Simulation summary

When monoclinic rubidium thallium iron chloride (RbTlFeCl₅) (space group C2/c) is calculated with r2SCAN+U+rVV10, the electric field gradient (EFG) Vzz at iron nuclei is 2.89 ×10²¹ V/m² and the ηQ(Fe) is 0.64.
When cubic Y₃BBi (space group Pm3̄m) is calculated with r2SCAN+rVV10, the electric field gradient (EFG) Vzz at yttrium nuclei is -27.1 ×10²¹ V/m², the ηQ(Y) is 0.00, the electric field gradient (EFG) Vzz at boron nuclei is 0.00 ×10²¹ V/m² and the electric field gradient (EFG) Vzz at bismuth nuclei is 0.00 ×10²¹ V/m².
We ran r2SCAN on Na3TiF8 (space group Cmcm) and found that its electric field gradient (EFG) Vzz at titanium nuclei is -1.45 ×10²¹ V/m², its ηQ(Ti) is 0.82, its magnitude of the Ti quadrupole coupling constant is 8.66 MHz and its highest nuclear quadrupole resonance frequency of titanium is 1.72 MHz.
We ran r2SCAN on MnPd15Zn4 (space group P4/mmm) and found that its electric field gradient (EFG) Vzz at manganese nuclei is -0.17 ×10²¹ V/m², its ηQ(Mn) is 0.00, its magnitude of the Mn quadrupole coupling constant is 1.38 MHz and its highest nuclear quadrupole resonance frequency of manganese is 0.415 MHz.
When Y4PTe2Se (space group P2/m) is calculated with r2SCAN+rVV10, the electric field gradient (EFG) Vzz at phosphorus nuclei is 0.25 ×10²¹ V/m², the ηQ(P) is 0.13, the electric field gradient (EFG) Vzz at selenium nuclei is -1.01 ×10²¹ V/m² and the ηQ(Se) is 0.77.
We ran r2SCAN on tetragonal Y₅Pd₂Bi intermetallic (space group I4/mcm) and found that its electric field gradient (EFG) Vzz at palladium nuclei is 5.86 ×10²¹ V/m², its ηQ(Pd) is 0.60, its magnitude of the Pd quadrupole coupling constant is 93.6 MHz, its highest nuclear quadrupole resonance frequency of palladium is 26.4 MHz, its electric field gradient (EFG) Vzz at bismuth nuclei is 2.80 ×10²¹ V/m² and its ηQ(Bi) is 0.00.
When monoclinic Ca₄Al₂Si₂O₁₁ (space group C2) is calculated with r2SCAN, the electric field gradient (EFG) Vzz at aluminum nuclei is -0.50 ×10²¹ V/m², the ηQ(Al) is 0.87, the magnitude of the Al quadrupole coupling constant is 1.78 MHz, the highest nuclear quadrupole resonance frequency of aluminum is 0.482 MHz, the electric field gradient (EFG) Vzz at silicon nuclei is -3.73 ×10²¹ V/m² and the ηQ(Si) is 0.35.
When orthorhombic Ni₃O₂(BO₃) (space group Pbam) is calculated with r2SCAN+U, the electric field gradient (EFG) Vzz at boron nuclei is 2.74 ×10²¹ V/m², the ηQ(B) is 0.04, the magnitude of the B quadrupole coupling constant is 2.69 MHz and the highest nuclear quadrupole resonance frequency of boron is 1.35 MHz.
When monoclinic SrBiBS₄ (space group C2/m) is calculated with r2SCAN+rVV10, the electric field gradient (EFG) Vzz at strontium nuclei is -1.60 ×10²¹ V/m², the ηQ(Sr) is 0.83, the magnitude of the Sr quadrupole coupling constant is 11.8 MHz, the highest nuclear quadrupole resonance frequency of strontium is 1.86 MHz, the electric field gradient (EFG) Vzz at bismuth nuclei is -46.8 ×10²¹ V/m² and the ηQ(Bi) is 0.53.
We ran r2SCAN on triclinic RbPTeO₅ (space group P1̄) and found that its electric field gradient (EFG) Vzz at rubidium nuclei is -5.59 ×10²¹ V/m², its ηQ(Rb) is 0.69, its magnitude of the Rb quadrupole coupling constant is 18.0 MHz, its highest nuclear quadrupole resonance frequency of rubidium is 9.71 MHz, its electric field gradient (EFG) Vzz at phosphorus nuclei is -3.98 ×10²¹ V/m² and its ηQ(P) is 0.25.
We ran r2SCAN on monoclinic Sc₆PdAs₂S₃ (space group C2/m) and found that its electric field gradient (EFG) Vzz at arsenic nuclei is 1.01 ×10²¹ V/m², its ηQ(As) is 0.75, its magnitude of the As quadrupole coupling constant is 7.60 MHz and its highest nuclear quadrupole resonance frequency of arsenic is 4.14 MHz.
When monoclinic AuGe₂Te₂ (space group C2/c) is calculated with r2SCAN+rVV10, the electric field gradient (EFG) Vzz at germanium nuclei is -6.33 ×10²¹ V/m², the ηQ(Ge) is 0.53, the magnitude of the Ge quadrupole coupling constant is 30.0 MHz, the highest nuclear quadrupole resonance frequency of germanium is 4.88 MHz, the electric field gradient (EFG) Vzz at tellurium nuclei is -34.6 ×10²¹ V/m² and the ηQ(Te) is 0.21.